formula, space group, case, method, result, experiment
RaZnAm2O5, No. 140, -, r2SCAN meta-GGA, electron effective mass m* 3.70 m_e, -
Rh3InSnS2, No. 166, -, r2SCAN meta-GGA, unscreened Drude plasma energy 1.45 eV; unscreened plasma energy (minimum over polarisation directions) 1.28 eV; first (lowest) plasmon energy 14.28 eV; plasmonic quality factor −ε1/ε2 at 633 nm 0.09; αs (opaque sample) 49 %; visible light transmittance of a 10 nm film 33 %, -
Se2S, C2, N on S's site, r2SCAN+rVV10 with HSE06 band edges, ZPL energy for electron capture by the 0 charge state 1.22 eV; relaxation energy for electron capture in charge state 0 0.41 eV; mean phonon energy Eph for capture of an electron by the 0 charge state 34 meV; classical activation energy for non-radiative electron capture by a centre of charge 0 0.41 eV; emission peak energy for radiative electron capture in charge state 0 0.82 eV; free-to-bound emission linewidth at 300 K (electron capture in charge state 0) 0.36 eV, -
Rb2Se3, No. 36, -, HSE06 + SOC, "intrinsic a-axis conductivity per unit relaxation time (σa/τ) at T = 900 K 0.0019 ×10¹⁸ per Ω m s; intrinsic σ/τ along b at 900 K 8.7e-05 ×10¹⁸ per Ω m s; conductivity-to-relaxation-time ratio (undoped, c direction, 900 K) 0.0011 ×10¹⁸ per Ω m s", -
Ti2CuN, Cmcm, -, r2SCAN meta-GGA, ⟨V_Bader⟩(Ti) 10.0 Å^3; ⟨V_Bader⟩(Cu) 17.0 Å^3; ⟨V_Bader⟩(N) 11.2 Å^3, -
AgAlGeO4, No. 82, -, r2SCAN meta-GGA, stiffness matrix element C16 2.4 GPa, -
AgScP2Se6, P-31c, holes, HSE06 + SOC, "Seebeck coefficient (1e+18 cm⁻³ doping, 300 K) 678 uV/K; Seebeck coefficient (1e+19 cm⁻³ doping, 300 K) 480 uV/K; Seebeck coefficient (1e+20 cm⁻³ doping, 300 K) 284 uV/K; Seebeck coefficient (1e+21 cm⁻³ doping, 300 K) 98 uV/K", -
Ba2ZnNpS5, No. 36, -, HSE06 hybrid DFT, computed energy gap 2.3 eV, -
Be2SiO4, R-3, -, r2SCAN meta-GGA, convex hull distance ΔE_hull 0.0 meV per atom; cohesive energy 6.39 eV atom⁻¹; density 2.97 g/cm^3, density = 2.98 g/cm³ (phenacite)
C9H8ClCoN3O3, Cc, -, r2SCAN+rVV10 shifted to the HSE06 gap, direct absorption onset at α = 1 μm⁻¹ 3.57 eV; computed blueshift of the absorption onset from the bandgap 0.02 eV; direct absorption onset at α = 10 μm⁻¹ 3.92 eV; optical absorption coefficient for vertical transitions at a wavelength of 589 nm 0.00 per μm; ideal PCE at 0.5 μm absorber thickness (direct transitions only) 1.0 %, -
In7AlP8, F-43m, "P vacancy, site 16e at 0.88 0.88 0.88", DD-RSH-CAM, (3+/1+) transition level above the valence band 0.10 eV; (3+/1+) transition level below the conduction band 1.65 eV; (1+/0) donor level above the valence band 1.20 eV; (1+/0) donor level below the conduction band 0.55 eV; (0/1−) acceptor level above the valence band 1.24 eV; (0/1−) acceptor level below the conduction band 0.50 eV, -
CsAs2Se3, No. 62, "chlorine incorporated on the selenium sublattice, 4c site (0.09, 0.25, 0.59)", r2SCAN+rVV10 with HSE06 band edges, zero-phonon line for hole capture in charge state 0 1.16 eV; relaxation energy for hole capture in charge state 0 0.48 eV; mean phonon energy ħω for hole capture at q = 0 12 meV; lower-bound Huang-Rhys factor for capture of a hole by the defect with charge 0 40.2; classical hole capture barrier (q = 0) 0.24 eV; PL peak position for radiative hole capture by the 0 charge state 0.68 eV, -